Computed values

r2SCAN with HSE06 band edges run on scandium carbodiimide (Sc2(CN2)3) in R-3c, rhombohedral, Si substitutional on N (remark: further charges may be stable) finished: emission width at 300 K (hole capture at charge -1) = 0.57 eV
r2SCAN with HSE06 band edges run on perovskite lanthanum indate, In-on-La antisite finished: emission width at 300 K (hole capture at charge -2) = 0.60 eV
r2SCAN with HSE06 band edges run on BaSi2P2 in P42mc, Ge on P's site finished: emission width at 300 K (electron capture at charge 0) = 0.25 eV
r2SCAN+rVV10 with HSE06 band edges run on YSbSe3 in P21/m, monoclinic, Se self-interstitial (remark: further charges may be stable) finished: emission width at 300 K (electron capture at charge -1) = 0.31 eV
r2SCAN+rVV10 with HSE06 band edges run on GeSiSe3 in C2/m, monoclinic, Se-on-Si antisite (remark: further charges may be stable) finished: emission width at 300 K (electron capture at charge -1) = 0.34 eV
r2SCAN+rVV10 with HSE06 band edges run on Al2SrSe4 in Cccm, orthorhombic, N substitutional on Se, Wyckoff position 8l (0.24, 0.92, 0) finished: emission width at 300 K (electron capture at charge 0) = 0.60 eV
r2SCAN+rVV10 with HSE06 band edges run on ScSbTe3 in Pnma, orthorhombic, Te vacancy, Wyckoff position 4c at (0.29, 0.25, 0.21) (remark: further charges may be stable) finished: emission width at 300 K (electron capture at charge 0) = 0.26 eV
HSE06 run on hafnon (hafnium silicate), Mo substitutional on Si finished: emission width at 300 K (hole capture at charge 0) = 0.74 eV
r2SCAN with HSE06 band edges run on Ti2ZrPb3O9 in Pmm2, orthorhombic, N substitutional on O, Wyckoff position 1c at (0.5, 0, 0.65) finished: emission width at 300 K (electron capture at charge 0) = 0.58 eV
r2SCAN+rVV10 with HSE06 band edges run on lead bromide iodide (PbIBr) in Pnma, orthorhombic, Te substitutional on I (remark: further charges may be stable) finished: emission width at 300 K (electron capture at charge 0) = 0.43 eV
r2SCAN with HSE06 band edges run on Al7BN8 in Cm, As on Al's site, site 4b at 0.34 0.24 0.17 (remark: further charges may be stable) finished: emission width at 300 K (hole capture at charge 0) = 0.67 eV
HSE06 run on wolframite-type scandium tantalate, Ta-on-Sc antisite (remark: further charges may be stable) finished: emission width at 300 K (hole capture at charge +1) = 0.69 eV